Simulation summary

Formula & Space group & Method & Volume of the conventional unit cell (hexagonal axes) [Å³] & Number of atoms in the cell \\
\hline
intermetallic Sr$_2$PtZn & R3m & HSE06 & 403.8 & 12 \\